DFT results

| compound | space group | method | result |
|---|---|---|---|
| titanium rhodium nitride (Ti2RhN) | R-3m | DFT-HSE06 | conventional cell volume (hexagonal axes, 12 atoms) 145.6 Å³ |
| UFe2As2 | I4/mmm | DFT-r2SCAN | unit cell volume 173.0 Å³; number of formula units Z 2 |
| cubic perovskite SrTaO3 | Pm-3m | optB88-vdW | volume of the unit cell (5 atoms) 66.46 Å³ |
| cubic perovskite potassium magnesium trifluoride | - | DFT-PBEsol | unit cell volume 63.60 Å³; number of atoms in the cell 5 |